BaPd2GaSb (P4/nmm) was studied in PBEsol, where its formation energy equals -0.76 eV/atom.
Within r2SCAN, ZnPd$_{6}$V$_{2}$ (Fmmm) is found to have a nearest neighbours (V–Pd) of 2.59 Å and a nearest neighbours (Pd–Zn) of 2.63 Å.
Holes in NaVO2F2 (P21) was studied in HSE06 + spin-orbit coupling, where its Seebeck coefficient at 300 K (doping 1e+18 per cm³) equals 752 μV/K, its Seebeck coefficient at 300 K (doping 1e+19 per cm³) equals 554 μV/K, its Seebeck coefficient at 300 K (doping 1e+20 per cm³) equals 356 μV/K and its Seebeck coefficient at 300 K (doping 1e+21 per cm³) equals 160 μV/K.
CoMg$_{6}$CuO$_{8}$ (P4/mmm) was studied in r2SCAN+U, where its computed band gap equals 0.00 eV.
ordered Mg$_{0.4}$Cd$_{0.4}$Hg$_{0.2}$Te (Imm2) (biaxially strained by +0.8% in the (100) plane) was studied in PBEsol, where its lowest optical phonon at the zone centre (negative if imaginary) equals 23.09 cm⁻¹.
Within r2SCAN, PbRu(PO4)2 (C2/m) is found to have a volume of 13.0 Å³/atom.
Within r2SCAN, CrB-type scandium monosilicide (biaxially strained by +2% in the (100) plane) is found to have a density of states within about 0.2 eV of the Fermi level of 0.520 states/eV per atom, a mean Fermi velocity of 4.395 10⁵ m/s, an energy relative to the unstrained cell of 9.771 meV/atom and a mean in-plane stress, positive in tension of 4.126 GPa.
Within r2SCAN, Hg$_{2}$P$_{3}$Cl (C2/c) is found to have a shear modulus of 26.6 GPa, a Young's modulus of 69.0 GPa, a Poisson ratio of 0.30, a density of 6.57 g/cm³, a hydrostatic bulk modulus of 53.3 GPa and a universal anisotropy index of 1.2.
SnPO$_{4}$Cl (C2/c) was studied in HSE06, where its computed least direct gap equals 4.63 eV.
Within r2SCAN+rVV10, Pu$_{2}$MgCs$_{2}$S$_{6}$ (C2/m) is found to have an electron density of states mass of 15 m_e, an effective density of conduction states at 300 K of 1.4e+21 per cm³, a distance to the next conduction band of its spin of 0.00 eV, a distance to the conduction bottom of the other spin of 1.24 eV, a hole mass of 3.5 m_e and a hole density of states mass of 2.5 m_e.
CuZnSnO4 (Imma) was studied in r2SCAN, where its highest phonon frequency equals 660 cm-1, its highest longitudinal phonon frequency at gamma equals 660 cm-1, its mean phonon frequency equals 342 cm-1, its Debye temperature of the mean phonon frequency equals 657 K, its widest phonon gap equals 0 cm-1 and its zero point energy equals 63.7 meV/atom.
Nb$_{3}$SrS$_{6}$ (P6$_{3}$/mcm) was studied in r2SCAN, where its field gradient Vzz (Sr) equals -7.45 ×10²¹ V/m², its field gradient's asymmetry (Sr) equals 0.00, its quadrupole coupling size (Sr) equals 54.9 MHz, its highest NQR line (Sr) equals 9.16 MHz, its field gradient Vzz (S) equals -2.43 ×10²¹ V/m² and its field gradient's asymmetry (S) equals 0.24.
The (10-11) facet of MoTiN$_{2}$ (P6$_{3}$/mmc) was studied in r2SCAN, where its work function equals 3.37 eV.
Au$_{3}$Cu$_{4}$ (Immm) was studied in r2SCAN, where its formation energy equals -0.05 eV/atom.
Within PBEsol+DMFT, ordered Co$_{2}$Ge$_{0.5}$Si$_{0.5}$ (P4/mmm) (in the Pt$_{4}$GeSi lattice) is found to have a largest lasting moment of a d shell in the paramagnet of 0.811 μB, a largest instantaneous moment of a d shell of 1.603 μB and a mass enhancement of the quasiparticles of 2.658.
Within HSE06, Ga on Hf's site next to Mg on Hf's site in HfZrO4 (Pc) (an ordered alloy) is found to have a metastable transition level above valence band (-2/-3) of 1.14 eV and a metastable transition level below conduction band (-2/-3) of 4.44 eV.
Within r2SCAN, RhPdCuSe$_{4}$ (Imma) is found to have an electrons per atom (filled shells, Se 4p) of 4.4 and a band centre from the Fermi level (filled shells, Se 4p) of -3.62 eV.
Within r2SCAN, the Si-O pair (Si$_\text{Y}$–O$_\text{i}$) in bixbyite yttrium(III) oxide (remark: the host may rearrange around Si_Y–O_i(+3)) is found to have a metastable transition level above valence band (+3/+2) of -0.04 eV.
Te-site Se (SeTe) in indium antimony telluride (In$_{3}$SbTe$_{2}$) (P-3m1) (site fraction 1/8) was studied in r2SCAN, where its density of states within about 0.4 eV of the Fermi level equals 0.314 states/eV per atom.
Within r2SCAN+rVV10, Y$_{2}$GeTe$_{4}$ (C2/m) (T/K = 300) is found to have a median free path (heat carriers) of 11 nm, a median speed (heat carriers) of 1.7 km/s and a median lifetime (heat carriers) of 5.8 ps.
YbNaSe$_{2}$ (R-3m) was studied in r2SCAN, where its bulk modulus equals 40 GPa.
Within r2SCAN, rhombohedral Ni₂IrPdAl₄ (No. 166) is found to have a formation energy of -0.79 eV/atom.
Within r2SCAN, ScMgRbF$_{6}$ (Imma) is found to have an energy above hull of 21 meV/atom, a cohesive energy of 5.17 eV/atom and a density of 3.07 g/cm³.
Ti$_{4}$OS$_{8}$Cl$_{6}$ (C2/c) was studied in r2SCAN+rVV10, where its energy above hull equals 0.0 meV/atom, its cohesive energy equals 4.41 eV/atom and its density equals 2.53 g/cm³.
Within r2SCAN, RhCoCaGe$_{2}$ (I-4m2) is found to have a volume of 17.0 Å³/atom.
Within HSE06, spinel zinc indate (Fd-3m) is found to have a net magnetic moment of 0.00 μB/atom.
GaBaH$_{5}$ (F-43m) was studied in PET-OMAD-S+D3(BJ) (machine-learned potential), where its formation energy equals -0.32 eV/atom.
melt-quenched amorphous Ni$_{56}$Ir$_{28}$P$_{16}$ was studied in r2SCAN (remark: a learned potential made the glass; this method failed its lab check), where its total thermal conductivity (600 K) equals 13.0 W/(m K).
Electron self-trapping in BeNa$_{2}$SiO$_{4}$ (P2$_{1}$/c) was studied in r2SCAN (remark: no self-trapped carrier was found), where its trapping energy equals 0.00 eV.
Within r2SCAN, YCo4Al (F-43m) is found to have a permittivity at 633 nm (ε1) of -4.4 and a permittivity at 633 nm (ε2) of 24.
Al-site Si (SiAl) in SnAlSbO$_{6}$ (P-31c) (at the chemical potential limit most favorable to the defect) was studied in r2SCAN with HSE06 band edges (remark: further charges may be stable), where its formation energy with Fermi level at valence band top (charge +1) equals -1.98 eV and its formation energy with Fermi level at valence band top (charge 0) equals 1.56 eV.
Ni$_{4}$Sr$_{2}$GeSb$_{3}$ (P-4m2) was studied in r2SCAN, where its interband ε2 (3 eV) equals 6.8 and its interband ε2 (5 eV) equals 7.2.